Simulation summary

formula; space group; case; method; result
Ru6In5Sn; Cmmm; +1% biaxial strain in the (001) plane; r²SCAN; "lattice parameter a 4.578 Å; lattice parameter b 13.74 Å; length of lattice vector c 6.346 Å; mass density 10.80 g cm⁻³; mean NN distance 2.764 Å; d_min(Sn–first shell) 2.750 Å"
CoZrHfSi₂; C2/m; -; r²SCAN; "principal EFG component Vzz at the Hf site 6.66 ×10²¹ V/m²; EFG asymmetry (Hf) 0.11; magnitude of the Hf quadrupole coupling constant 543 MHz; maximum hafnium nuclear quadrupole resonance (NQR) frequency 116 MHz; principal EFG component Vzz at the Zr site 4.42 ×10²¹ V/m²; EFG asymmetry (Zr) 0.68"
(110) L12 Pt₃Er surface; -; -; r²SCAN; specific surface energy 2.00 J/m^2
HfAlCuS₄; Imma; -; r2SCAN shifted to the HSE06 gap; "n(0) 2.87; ε∞ 8.21; real part of the complex refractive index at 589 nm 3.05; optical birefringence (λ → ∞) 0.188; double refraction for 589 nm light 0.103; direct absorption edge (α = 1 μm⁻¹) 1.16 eV"